Computed values

- triclinic LiTm7Ta8C16 [P-1]: r2SCAN (remark: 4f moments left out) net magnetic moment 0.00 μB per atom
- tetragonal MgMnGe [P4/nmm], (100)-oriented surface, thickness t = 9.6 Å: r2SCAN net magnetic moment 1.07 μB per atom
- triclinic V8O15 [P-1], under uniaxial strain of +2.25% in the [010] direction, other dimensions fixed: r2SCAN+D3(BJ) net magnetic moment 0.43 μB per atom
- Li2UTe3 [C2/m], (010) surface, 6.4 Å film: r2SCAN+SOC (remark: doubtful: the cells may be in different spin or electronic states, so their differences needn't come from the stated change) net magnetic moment 0.32 μB per atom
- trigonal NbWTiO9 [P3m1], at the lattice parameters of NbWIrO9: r2SCAN-L net magnetic moment 0.08 μB per atom
- monoclinic VH4 [C2/c], at the lattice parameters of SnH4: rev-vdW-DF2 net magnetic moment 0.20 μB per atom
- Gd3TaO7 [C2221]: r2SCAN net magnetic moment 0.00 μB per atom
- monoclinic LiTl2VCl6 [C2/m]: r2SCAN+U+rVV10 net magnetic moment 0.00 μB per atom